Computed values

With PBEsol+DMFT, we obtain for hexagonal TiSe [P63/mmc] an electronic heat capacity coefficient of 3.720 mJ/(mol K²).

Calculations on rhombohedral SrZrN2 [R-3m] with PBEsol yield an absolute entropy at 298.15 K of 87.60 J/(mol K).

With r2SCAN, we obtain for orthorhombic Ti3Rh [Immm] an E_hull of 24 meV per atom, a cohesive energy of the solid of 5.35 eV/atom, an electronic DOS g(EF) of 0.85 per eV per atom, a bare Sommerfeld coefficient of 8.04 mJ/(mol K²) and a volumetric mass density of 6.56 g cm⁻³.

Calculations on orthorhombic Ba2SnSe3F2 [Pnma] with r²SCAN+rVV10 yield a vib. entropy (50 K) of 43.2 J/(mol K), a vib. entropy (100 K) of 117.6 J/(mol K), a vib. entropy (200 K) of 229.6 J/(mol K), a vib. entropy (298 K) of 303.2 J/(mol K), a vib. entropy (600 K) of 439.2 J/(mol K) and a vib. entropy (1000 K) of 540.0 J/(mol K).